Task: estimate the DFT-r2SCAN result for TaNb4C4 (I4/m, #87).
Answer: real relative permittivity (n² − k²) at 633 nm 0.74 and dielectric loss factor ε″ at 633 nm wavelength 26